Calculated properties

rutile (TiO2), defect pair of interstitial hydrogen and a vacant oxygen site (H_i–Va_O) by HSE06 (remark: sensitive to the host's soft mode; the atom fills the vacancy; shallow levels aren't counted) => most negative thermodynamically stable charge state 0 e
monoclinic ZrO2, defect pair of an yttrium atom occupying a zirconium lattice site and a calcium atom occupying a zirconium lattice site (YZr–CaZr) by HSE06 (remark: shallow levels aren't counted) => most negative thermodynamically stable charge state -3 e